compound & symmetry & theory & remark & result \\
\hline
Ba3Si23 & Pm-3n, #223 & r2SCAN meta-GGA & - & cell volume (52 atoms) 1083 Å³ \\
InGaTeS5 & P1, #1 & r2SCAN meta-GGA & - & unit-cell volume (8 atoms) 223.0 Å³; volume per atom 27.88 Å³ \\
ZrMoS4 & P-6m2, #187 & GFN1-xTB (tight binding) & doubtful: it relaxed to a cell whose proportions differ from the given one's by over 8% & volume of the unit cell (6 atoms) 116.8 Å³ \\
Hf2GaSi2 & C2/m, #12 & r2SCAN meta-GGA & - & conventional cell volume 166.8 Å³; number of atoms in the cell 10; volume per atom 16.68 Å³ \\
ZrAu & Pm-3m, #221 & PET-OMat-S (machine-learned potential) & - & cell volume V 40.36 Å³; number of atoms in the cell 2; volume per atom 20.18 Å³ \\
ThBi & Pm-3m & r2SCAN meta-GGA & - & unit-cell volume 61.12 Å³; number of formula units Z 1 \\
Ti4FeAu3 & P4/mmm, #123 & SevenNet-0 (machine-learned potential) & - & unit cell volume 128.5 Å³; number of formula units Z 1 \\
HfTaAl & Ima2, #46 & r2SCAN meta-GGA & - & unit cell volume 221.7 Å³; number of formula units Z 4 \\
LiZn2GaO4 & I-42m, #121 & BLYP & - & unit cell volume (16 atoms) 195.9 Å³; volume per atom 12.24 Å³ \\
Ca2Pt6Si3 & P-62m & r2SCAN meta-GGA & - & cell volume (11 atoms) 193.1 Å³ \\
Nb3GaN & Cmcm, #63 & r2SCAN meta-GGA & - & volume of the unit cell 290.2 Å³; number of atoms in the cell 20 \\
FrMgF3 & Pm-3m & HSE06 hybrid DFT & - & unit cell volume 78.15 Å³; number of formula units Z 1 \\
V2GaC MAX phase & - & DFT (PBEsol) & - & cell volume (8 atoms) 92.64 Å³ \\
C18H6F6N2O4 & P21/c & r2SCAN+rVV10 & - & conventional cell volume 740.2 Å³; number of formula units Z 2 \\
LiBO2 & Aem2, #39 & r2SCAN+rVV10 & - & volume of the unit cell (Z = 4) 145.9 Å³ \\
SrF2 & Pnma & r2SCAN meta-GGA & - & volume of the conventional unit cell (12 atoms) 176.0 Å³ \\